First-principles data

tetragonal TaFe₃ [I4̄2d, tetragonal] was studied in r²SCAN, where its crystallographic density Dx equals 11.02 g/cm³, its energy above the convex hull of competing phases equals 2 meV atom⁻¹, its cohesion energy equals 5.55 eV per atom and its D(EF) equals 0.69 per eV per atom.
Within r²SCAN, cubic LiZn₂Ge [Fm3̄m, cubic] is found to have a crystallographic density Dx of 5.64 g/cm³, an energy above the convex hull of competing phases of 216 meV atom⁻¹, a cohesion energy of 2.09 eV per atom and a D(EF) of 0.37 per eV per atom.
rhombohedral LiAl₂NbO₆ [R3, rhombohedral] was studied in r²SCAN, where its crystallographic density Dx equals 4.37 g/cm³, its energy above the convex hull of competing phases equals 72 meV atom⁻¹ and its cohesion energy equals 6.21 eV per atom.
triclinic Cu₂Fe₃P₆TeO₂₄ [P1, triclinic] was studied in r2SCAN+U, where its crystallographic density Dx equals 3.71 g/cm³.
Within r²SCAN, ZnHg3Se4 [Amm2] is found to have a crystallographic density Dx of 6.994 g/cm³, a nearest-neighbor distance averaged over all atoms of 2.561 Å, a unit cell dimension a of 4.272 Å, a lattice constant b of 10.67 Å, a c of 10.24 Å and an average nearest-neighbor distance around Hg (CN = 4) of 2.673 Å.
orthorhombic Y₂TiN₂ [Pbcm, orthorhombic] was studied in r²SCAN, where its crystallographic density Dx equals 5.51 g/cm³, its cohesion energy equals 6.06 eV per atom and its D(EF) equals 0.233 per eV per atom.
Within r²SCAN, CaNb4Pd2 [P63/mmc] is found to have a crystallographic density Dx of 7.56 g/cm³, an energy above the convex hull of competing phases of 205 meV atom⁻¹, a cohesion energy of 5.25 eV per atom and a D(EF) of 0.98 per eV per atom.
monoclinic LaNiO₂ [C2/m, monoclinic] was studied in r2SCAN+U, where its crystallographic density Dx equals 5.26 g/cm³.
orthorhombic ordered Cd₀.₈Mg₀.₂Se₀.₄Te₀.₆ [Imm2, orthorhombic] was studied in HSE, where its crystallographic density Dx equals 5.206 g/cm³, its nearest-neighbor distance averaged over all atoms equals 2.743 Å, its unit cell dimension a equals 4.516 Å, its lattice constant b equals 4.517 Å, its c equals 31.73 Å and its mean distance d_avg of the 4 nearest atoms from the Mg site equals 2.785 Å.
trigonal Zr₅Pb₂B₈ [P3m1, trigonal] was studied in r²SCAN, where its crystallographic density Dx equals 7.99 g/cm³, its energy above the convex hull of competing phases equals 169 meV atom⁻¹, its cohesion energy equals 6.30 eV per atom and its D(EF) equals 0.14 per eV per atom.
Within r²SCAN, cubic lanthanum phosphate (LaPO₄) [P2₁3, cubic] is found to have a crystallographic density Dx of 4.76 g/cm³ and a cohesion energy of 6.33 eV per atom. Experiment gives LaPO4 (monazite, P21/c) a density of 5.08 g/cm³ (calculated from cell).
Within r²SCAN, orthorhombic Co₂Si₃ [Pcca, orthorhombic] is found to have a crystallographic density Dx of 5.73 g/cm³, an energy above the convex hull of competing phases of 243 meV atom⁻¹, a cohesion energy of 4.88 eV per atom and a D(EF) of 0.44 per eV per atom.
Within r2SCAN+rVV10, non-crystalline Ge₁₄Se₁₉S₆₇ (at.%) (remark: a learned potential made the glass) is found to have a mass density ρm of 2.73 g/cm³.
Within r2SCAN+rVV10, triclinic Ge₃Se₇ [P1, triclinic] is found to have a crystallographic density Dx of 4.68 g/cm³, an energy above the convex hull of competing phases of 9 meV atom⁻¹ and a cohesion energy of 3.37 eV per atom. In the lab, Ge0.30Se0.70 (alloy, amorphous) shows a density of 4.34 g/cm³.
orthorhombic Y₂Cu₂Sn [Cmmm, orthorhombic] was studied in r²SCAN, where its crystallographic density Dx equals 6.63 g/cm³, its energy above the convex hull of competing phases equals 42 meV atom⁻¹, its cohesion energy equals 4.36 eV per atom and its D(EF) equals 0.71 per eV per atom.
Within r2SCAN+rVV10, triclinic Ti₂SeS₂ [P1̄, triclinic] is found to have a crystallographic density Dx of 4.38 g/cm³, an energy above the convex hull of competing phases of -5 meV atom⁻¹, a cohesion energy of 5.32 eV per atom and a D(EF) of 0.49 per eV per atom.
orthorhombic ZrMoMn [Imma, orthorhombic] was studied in r²SCAN, where its crystallographic density Dx equals 7.91 g/cm³, its energy above the convex hull of competing phases equals 41 meV atom⁻¹, its cohesion energy equals 4.96 eV per atom and its D(EF) equals 0.69 per eV per atom.
Within r²SCAN, Ba3ScInN4 [P4/nmm] is found to have a crystallographic density Dx of 5.48 g/cm³, an energy above the convex hull of competing phases of 233 meV atom⁻¹, a cohesion energy of 4.28 eV per atom and a D(EF) of 0.48 per eV per atom.
triclinic Si₃As₂Se₃ [P1, triclinic] was studied in r2SCAN+rVV10, where its crystallographic density Dx equals 3.89 g/cm³, its energy above the convex hull of competing phases equals 25 meV atom⁻¹ and its cohesion energy equals 3.89 eV per atom.
clinopyroxene magnesium metagermanate was studied in r2SCAN+U, where its crystallographic density Dx equals 4.43 g/cm³ and its energy above the convex hull of competing phases equals -8 meV atom⁻¹. Measurements on MgGeO3 (ilmenite, R-3) find a density of 4.97 g/cm³.
Within r2SCAN+rVV10, non-crystalline (SiO₂)₀.₆₆₂(Al₂O₃)₀.₂₅(ZrO₂)₀.₀₈₈ (remark: a learned potential made the glass) is found to have a dens. of 2.712 g/cm³, an elastic modulus of 88.118 GPa, a mean cationic coordination number ⟨CN⟩ of 4.299, an average bond length d_avg of 1.743 Å and a formation energy per atom (E_form) of -3.067 eV per atom.
Within r2SCAN+rVV10, trigonal RhVS₃ [P3m1, trigonal] is found to have a crystallographic density Dx of 5.14 g/cm³, an energy above the convex hull of competing phases of 137 meV atom⁻¹, a cohesion energy of 4.81 eV per atom and a D(EF) of 0.06 per eV per atom.
orthorhombic CdZn₂O₃ [Cmc2₁, orthorhombic] was studied in r2SCAN+rVV10, where its crystallographic density Dx equals 6.20 g/cm³, its energy above the convex hull of competing phases equals 34 meV atom⁻¹ and its cohesion energy equals 3.70 eV per atom.
Within r2SCAN+rVV10, amorphous Sb36Ge24Te26S14 (remark: a learned potential made the glass) is found to have a dens. of 5.410 g/cm³, an elastic modulus of 28.372 GPa, a mean coordination number ⟨r⟩ of 2.910, an average bond length d_avg of 2.692 Å and a formation energy per atom (E_form) of 0.010 eV per atom.
Within r2SCAN+U+rVV10, orthorhombic MnRuO₃(SO₄) [Cmc2₁, orthorhombic] is found to have a crystallographic density Dx of 2.75 g/cm³ and an energy above the convex hull of competing phases of 165 meV atom⁻¹.
Ba2PdPtO6 [P-3m1] was studied in r²SCAN (remark: elastically unstable), where its crystallographic density Dx equals 7.42 g/cm³.
Within r2SCAN+U, Li4Mn3Ti2O10 [P-1] is found to have a crystallographic density Dx of 3.90 g/cm³ and an energy above the convex hull of competing phases of 49 meV atom⁻¹.
rhombohedral lanthanum aluminate was studied in r2SCAN+rVV10, where its crystallographic density Dx equals 6.56 g/cm³, its energy above the convex hull of competing phases equals -104 meV atom⁻¹ and its cohesion energy equals 7.00 eV per atom. Experimentally, it has a density of 6.51 g/cm³ (rhombohedral perovskite).
orthorhombic Cu₂GeO₃ [Imm2, orthorhombic] was studied in r²SCAN, where its crystallographic density Dx equals 5.79 g/cm³.
FeTa3O6F6 [R3m] was studied in r2SCAN+U+rVV10, where its crystallographic density Dx equals 4.56 g/cm³.
non-crystalline (SiO₂)₀.₈₉₅(Al₂O₃)₀.₀₇₂(B₂O₃)₀.₀₃₃ was studied in r2SCAN+rVV10 (remark: a learned potential made the glass), where its mass density ρm equals 2.21 g/cm³.
Within r2SCAN+rVV10, tetragonal BaAgN [P4₂/mmc, tetragonal] is found to have a crystallographic density Dx of 6.56 g/cm³, an energy above the convex hull of competing phases of 221 meV atom⁻¹, a cohesion energy of 3.69 eV per atom and a D(EF) of 0.08 per eV per atom.